First-principles data

DFT-HSE06 predicts that Li2ZrCl6 in P-31m has an ω_max(Γ) in HSE06 without LO-TO splitting of 323 cm^-1, a HSE06 IIR of the most intense line of 1482 km/mol per formula unit, a volume-normalised total infrared band strength at the HSE06 level of 18.21 km/mol per Å³, a relative contribution of the most intense peak to the total infrared intensity at the HSE06 level of 41 % and a frequency ω of the mode with the highest IR intensity at the HSE06 level of 164 cm^-1.